DFT results

Sr3CaSb2S (Immm, no. 71) was studied in hybrid DFT (HSE06), where its computed Eg equals 1.40 eV.
tetrapotassium hexaniobate (Pna21, no. 33) (with r2SCAN cell and atomic positions) was studied in PBEsol-1/2, where its computed Eg equals 4.56 eV. As measured, it has a band gap of 3.3 eV.
carbon dioxide (Pbcn, no. 60) was studied in DD-PBE0, where its computed Eg equals 12.04 eV.
La4CoTe2 (I4/mmm, no. 139) was studied in r2SCAN+rVV10, where its computed Eg equals 0.00 eV.
Within hybrid DFT (HSE06), Rb3IrH6 (Fm-3m, no. 225) is found to have a computed Eg of 4.52 eV.
Within hybrid DFT (HSE06), MnCo2Al3 (P4/mmm, no. 123) is found to have a computed Eg of 0.00 eV.
Hg2Zn2S3Te (R3m, no. 160) (-1% biaxial strain parallel to (11-20)) was studied in WC, where its computed Eg equals 0.00 eV.
Hf2ZrTiO8 (Imm2) was studied in hybrid DFT (HSE06), where its computed Eg equals 4.26 eV.
Within hybrid DFT (HSE06), Fr4CdAs2 (R-3m, no. 166) is found to have a computed Eg of 0.75 eV.
inverse spinel nickel ferrite (Imma, no. 74) was studied in hybrid DFT (HSE06), where its computed Eg equals 2.59 eV.
Within GW (G0W0 from r2SCAN), SrLaAl3O7 (Cmm2, no. 35) is found to have a computed Eg of 7.19 eV.
Within r2SCAN+rVV10, MgCdZn2Te4 (I-4, no. 82) is found to have a computed Eg of 1.91 eV.
Cl (Cmce) (at 8 GPa) was studied in mTASK, where its computed Eg equals 3.56 eV.
Within hybrid DFT (HSE06), Mg2Sn3O8 (P63mc) is found to have a computed Eg of 4.03 eV.
Within hybrid DFT (HSE06), Co2Ti3W(PO4)6 (R3, no. 146) is found to have a computed Eg of 1.19 eV.
Within hybrid DFT (HSE06), BiCuSnO2S (P4/nmm, no. 129) is found to have a computed Eg of 1.50 eV.
Within GW (G0W0 from r2SCAN), Bi3GaO6 (Cmc21, no. 36) is found to have a computed Eg of 3.91 eV.
A disordered solid solution of GeSe1−xTex (x = 0.125) (Pnma, no. 62) was studied in hybrid DFT (HSE06), where its computed Eg equals 1.25 eV.
Within hybrid DFT (HSE06), K2Sn2S5 (C2/c, no. 15) is found to have a computed Eg of 2.40 eV. Experiment gives K2Sn2S5 (C2/c) a band gap of 2.36 eV (monoclinic).
Sr2MgPt3Sb4 (P-4m2, no. 115) was studied in hybrid DFT (HSE06), where its computed Eg equals 0.00 eV.
Within hybrid DFT (HSE06), ScHfP2 (P4/mmm) is found to have a computed Eg of 0.00 eV.
Within hybrid DFT (HSE06), Sb6O8Te (R-3) is found to have a computed Eg of 2.46 eV.
Mn2O(PO4) (Pnnm, no. 58) was studied in hybrid DFT (HSE06), where its computed Eg equals 1.78 eV.
Within DFT (r2SCAN), LaGd2Mg3Pd2Au (Amm2) is found to have a computed Eg of 0.00 eV.
Within hybrid DFT (HSE06), Hg3SbBr (R-3c) is found to have a computed Eg of 0.00 eV.
Ag4HgSi2S7 (Cc, no. 9) was studied in hybrid DFT (HSE06), where its computed Eg equals 2.03 eV.
copper selenite (P21/c, no. 14) was studied in hybrid DFT (HSE06), where its computed Eg equals 3.64 eV. Experimentally, CuSeO3 (phase not stated) has a band gap of 3.9 eV.
Within DFT (r2SCAN), KLiTcF6 (P-31c, no. 163) is found to have a computed Eg of 2.85 eV.
Within DFT (r2SCAN), K2Ba5Sb3As (Cmcm, no. 63) is found to have a computed Eg of 0.87 eV.
Co3PtSi4 (R3, no. 146) was studied in HSEsol, where its computed Eg equals 0.00 eV.
Within HSEsol, Ti3AuIn2 (P4/mmm, no. 123) is found to have a computed Eg of 0.00 eV.
Within DFT (r2SCAN), RbAsS2 (Cc, no. 9) is found to have a computed Eg of 2.21 eV.